Formula & Symmetry & Theory & Result \\
\hline
BaSr2Ge3S9 & P-1 & r2SCAN+rVV10 & energy above hull 0.0 meV/atom; cohesive energy 4.38 eV/atom; density 3.52 g/cm³ \\
Ba2LuPO6 & Fm-3m & r2SCAN0 & calculated smallest direct gap 7.506 eV \\